{"compound": "orthorhombic GeS", "space_group": "Pnma", "system": "mobile holes (h⁺)", "method": "HSE06 + SOC", "Seebeck coefficient at 300 K (doping 1e+18 per cm³) [μV/K]": 516, "Seebeck coefficient at 300 K (doping 1e+19 per cm³) [μV/K]": 320, "Seebeck coefficient at 300 K (doping 1e+20 per cm³) [μV/K]": 146, "Seebeck coefficient at 300 K (doping 1e+21 per cm³) [μV/K]": 68}
{"compound": "β-GaS", "space_group": "P63/mmc", "system": "holes", "method": "HSE06 + SOC", "Seebeck coefficient at 300 K (doping 1e+18 per cm³) [μV/K]": 497, "Seebeck coefficient at 300 K (doping 1e+19 per cm³) [μV/K]": 301, "Seebeck coefficient at 300 K (doping 1e+20 per cm³) [μV/K]": 123}
{"compound": "monoclinic Sr₂SnO₂Se₂", "space_group": "C2/m", "system": "electrons in the conduction band", "method": "r²SCAN + SOC", "Seebeck coefficient at 300 K (doping 1e+18 per cm³) [μV/K]": -618, "Seebeck coefficient at 300 K (doping 1e+19 per cm³) [μV/K]": -422, "Seebeck coefficient at 300 K (doping 1e+20 per cm³) [μV/K]": -241, "Seebeck coefficient at 300 K (doping 1e+21 per cm³) [μV/K]": -83}
{"compound": "monoclinic Na₅GaGe₂", "space_group": "P2₁/m", "system": "electrons in the conduction band", "method": "HSE06 + SOC", "Seebeck coefficient at 300 K (doping 1e+18 per cm³) [μV/K]": -234, "Seebeck coefficient at 300 K (doping 1e+19 per cm³) [μV/K]": -95, "Seebeck coefficient at 300 K (doping 1e+20 per cm³) [μV/K]": -45}
{"compound": "tetragonal Al₂SbAs", "space_group": "I4̄2d", "system": "electrons in the conduction band", "method": "r²SCAN + SOC", "Seebeck coefficient at 300 K (doping 1e+18 per cm³) [μV/K]": -477, "Seebeck coefficient at 300 K (doping 1e+19 per cm³) [μV/K]": -281, "Seebeck coefficient at 300 K (doping 1e+20 per cm³) [μV/K]": -112, "Seebeck coefficient at 300 K (doping 1e+21 per cm³) [μV/K]": -31}
{"compound": "monoclinic Pb₃Zr₂TiO₉", "space_group": "Cm", "system": "mobile holes (h⁺)", "method": "r²SCAN + SOC", "Seebeck coefficient at 300 K (doping 1e+18 per cm³) [μV/K]": 523, "Seebeck coefficient at 300 K (doping 1e+19 per cm³) [μV/K]": 326, "Seebeck coefficient at 300 K (doping 1e+20 per cm³) [μV/K]": 143, "Seebeck coefficient at 300 K (doping 1e+21 per cm³) [μV/K]": 48}
{"compound": "trigonal YHfSbO₆", "space_group": "P3̄1c", "system": "electrons in the conduction band", "method": "r²SCAN + SOC", "Seebeck coefficient at 300 K (doping 1e+18 per cm³) [μV/K]": -430, "Seebeck coefficient at 300 K (doping 1e+19 per cm³) [μV/K]": -238, "Seebeck coefficient at 300 K (doping 1e+20 per cm³) [μV/K]": -90, "Seebeck coefficient at 300 K (doping 1e+21 per cm³) [μV/K]": -77}
{"compound": "tetragonal PrOI", "space_group": "P4/nmm", "system": "mobile holes (h⁺)", "method": "HSE06", "Seebeck coefficient at 300 K (doping 1e+18 per cm³) [μV/K]": 639, "Seebeck coefficient at 300 K (doping 1e+19 per cm³) [μV/K]": 441, "Seebeck coefficient at 300 K (doping 1e+20 per cm³) [μV/K]": 246, "Seebeck coefficient at 300 K (doping 1e+21 per cm³) [μV/K]": 91}
{"compound": "trigonal CaAl₂Ge₂O₈", "space_group": "P3̄", "system": "electrons in the conduction band", "method": "r²SCAN + SOC", "Seebeck coefficient at 300 K (doping 1e+18 per cm³) [μV/K]": -390, "Seebeck coefficient at 300 K (doping 1e+19 per cm³) [μV/K]": -201, "Seebeck coefficient at 300 K (doping 1e+20 per cm³) [μV/K]": -62}
{"compound": "monoclinic CsYMo₂O₈", "space_group": "P2/c", "system": "electrons in the conduction band", "method": "HSE06 + SOC", "Seebeck coefficient at 300 K (doping 1e+18 per cm³) [μV/K]": -641, "Seebeck coefficient at 300 K (doping 1e+19 per cm³) [μV/K]": -443, "Seebeck coefficient at 300 K (doping 1e+20 per cm³) [μV/K]": -249, "Seebeck coefficient at 300 K (doping 1e+21 per cm³) [μV/K]": -92}
{"compound": "orthorhombic perovskite BaHfS₃", "system": "mobile holes (h⁺)", "method": "r²SCAN + SOC", "Seebeck coefficient at 300 K (doping 1e+18 per cm³) [μV/K]": 585, "Seebeck coefficient at 300 K (doping 1e+19 per cm³) [μV/K]": 395, "Seebeck coefficient at 300 K (doping 1e+20 per cm³) [μV/K]": 243, "Seebeck coefficient at 300 K (doping 1e+21 per cm³) [μV/K]": 112}
{"compound": "Zr4O5N2", "space_group": "I4cm", "system": "electrons", "method": "HSE06 + SOC", "Seebeck coefficient at 300 K (doping 1e+18 per cm³) [μV/K]": -465, "Seebeck coefficient at 300 K (doping 1e+19 per cm³) [μV/K]": -270, "Seebeck coefficient at 300 K (doping 1e+20 per cm³) [μV/K]": -104, "Seebeck coefficient at 300 K (doping 1e+21 per cm³) [μV/K]": -22}
{"compound": "monoclinic BaAg₂SiTe₂Se₂", "space_group": "C2", "system": "mobile holes (h⁺)", "method": "HSE06 + SOC", "Seebeck coefficient at 300 K (doping 1e+18 per cm³) [μV/K]": 362, "Seebeck coefficient at 300 K (doping 1e+19 per cm³) [μV/K]": 176, "Seebeck coefficient at 300 K (doping 1e+20 per cm³) [μV/K]": 52}
{"compound": "orthorhombic CaMg₃O₄", "space_group": "Cmmm", "system": "electrons in the conduction band", "method": "r²SCAN + SOC", "Seebeck coefficient at 300 K (doping 1e+18 per cm³) [μV/K]": -364, "Seebeck coefficient at 300 K (doping 1e+19 per cm³) [μV/K]": -178, "Seebeck coefficient at 300 K (doping 1e+20 per cm³) [μV/K]": -52}
{"compound": "trigonal Sr₃TeSe₂", "space_group": "P3̄m1", "system": "electrons in the conduction band", "method": "HSE06 + SOC", "Seebeck coefficient at 300 K (doping 1e+18 per cm³) [μV/K]": -484, "Seebeck coefficient at 300 K (doping 1e+19 per cm³) [μV/K]": -289, "Seebeck coefficient at 300 K (doping 1e+20 per cm³) [μV/K]": -116, "Seebeck coefficient at 300 K (doping 1e+21 per cm³) [μV/K]": -30}
{"compound": "tetragonal Ru₄Al₃B₂", "space_group": "P4/mmm", "system": "mobile holes (h⁺)", "method": "r²SCAN + SOC", "remark": "The undoped crystal's own electrons and holes change the coefficient by 10 μV/K or more up to 10²¹ per cm³ at 300 K, up to 10²¹ at 600 K and up to 10²¹ at 900 K, and the second set's often at heavier doping and lower temperature too. Those values hang on the overlap, and on giving electrons and holes the same relaxation time. r2SCAN can close a real gap. HSE06 gives these bands no gap", "Seebeck coefficient at 300 K (doping 1e+18 per cm³) [μV/K]": 0, "Seebeck coefficient at 300 K (doping 1e+19 per cm³) [μV/K]": 0, "Seebeck coefficient at 300 K (doping 1e+20 per cm³) [μV/K]": 0, "Seebeck coefficient at 300 K (doping 1e+21 per cm³) [μV/K]": 0}